Calculated properties

Q: What does r²SCAN give for Sc4ZrZn (P4/mmm)?
A: The conventional cell volume is 135.8 Å³, the number of formula units Z is 1 and the volume per atom is 22.63 Å³.

Task: estimate the r2SCAN+U result for WFeF₆ (P1̄, No. 2).
Answer: conventional cell volume (8 atoms) 111.0 Å³ and volume per atom 13.87 Å³

Q: What does PET-OMat-S+D3(BJ) (machine-learned potential) give for ScCdZnCuS₄ (I4̄, No. 82)?
A: The conventional cell volume (16 atoms) is 340.0 Å³.

Q: What does LDA give for 1T-PtS2 (P-3m1) (remark: doubtful: it relaxed to a cell whose proportions differ from the given one's by over 8%)?
A: The conventional cell volume is 49.22 Å³ and the number of atoms in the cell is 3.